Simulation summary

Formula; Symmetry; Functional; Result
rhombohedral Ca2Zn17; No. 166; r²SCAN; unit cell volume (hexagonal axes, 57 atoms) 900.6 Å³
orthorhombic CsMg(NH)(NH2); No. 62; r²SCAN; "unit cell volume 389.2 Å³; number of atoms in the cell 28; volume per atom 13.90 Å³"
trigonal ZnMnS2; No. 156; PET-OMat-S (machine-learned potential); "unit cell volume (Z = 2) 170.1 Å³; volume per atom 21.27 Å³"
orthorhombic InAu2Bi; No. 38; PBEsol; unit cell volume (8 atoms) 188.3 Å³
monoclinic Er(SeO3)F; No. 14; r²SCAN; "unit cell volume 314.2 Å³; number of formula units Z 4"
monoclinic PdBi3; No. 13; r²SCAN; "unit cell volume 443.2 Å³; number of formula units Z 4"
BaSrRh4Ge4; C2/m; PBEsol; "unit cell volume 387.9 Å³; number of atoms in the cell 20; volume per atom 19.39 Å³"
rhombohedral Sr2NiCu; No. 160; MACE-MPA-0 (machine-learned potential); "unit cell volume (hexagonal axes) 367.3 Å³; number of atoms in the cell 12; volume per atom 30.61 Å³"
rhombohedral CsInGe2I6; No. 146; r²SCAN+rVV10; unit cell volume (hexagonal axes, Z = 3) 1241 Å³
monoclinic Sr2TeSeV4O16; No. 12; SevenNet-0 (machine-learned potential); "unit cell volume 766.0 Å³; number of atoms in the cell 48; volume per atom 15.96 Å³"
tetragonal Nb3Ag; No. 129; PBEsol; unit cell volume (Z = 2) 138.9 Å³
Zr5RuCu4; P4/mmm; r²SCAN; unit cell volume (Z = 1) 173.4 Å³